Computed values

- La4Ni3O10 (La4310) in I4/mmm: DFT-r2SCAN magnetisation 0.049 T, spin polarisation at Fermi level 27 %
- Cl8Pb2PuRb in Pmmm: r2SCAN+rVV10 magnetisation 0.17 T
- Ba2LaMoO6 in P21/c: r2SCAN+U magnetisation 0.073 T
- Hf2Mn7 in C2/m: DFT-r2SCAN magnetisation 0.16 T, spin polarisation at Fermi level -20 %
- CeCuLa2S5 in Cmc2_1: DFT-r2SCAN magnetisation 0.053 T, spin polarisation at Fermi level 85 %
- FeS8Ti4 in C2/m: DFT-r2SCAN magnetisation 0.12 T, spin polarisation at Fermi level -54 %
- Cu16LiO32Y7 in P1: DFT-HSE06 (remark: the magnetic order is undecided) magnetisation 0.00 T
- ZrTi6Mo2 in P-3m1: DFT-r2SCAN magnetisation 0.13 T, spin polarisation at Fermi level 1 %
- ClCu6O8Sc in Fm-3m: DFT-r2SCAN magnetisation 0.13 T, spin polarisation at Fermi level 99 %
- Co3Pt in Pmm2: DFT-r2SCAN magnetisation 1.46 T, spin polarisation at Fermi level -60 %; vs experiment: Co3Pt (phase not stated): saturation magnetisation 1.382 T (chemically ordered)
- F6PuRb in R-3: r2SCAN+U magnetisation 0.26 T
- CrFeZr in Amm2: DFT-r2SCAN magnetisation 0.23 T, spin polarisation at Fermi level 30 %
- C16H20MnN10O4S2 in P-1: r2SCAN+rVV10 magnetisation 0.11 T
- NaYbFeO3 in C2/m: r2SCAN+U magnetisation 0.82 T, spin polarisation at Fermi level -100 %
- Cd2Cl6Cu in C2/m: r2SCAN+rVV10 magnetisation 0.056 T
- Sc2VCo2 in C2/c: DFT-r2SCAN magnetisation 0.004 T, spin polarisation at Fermi level 23 %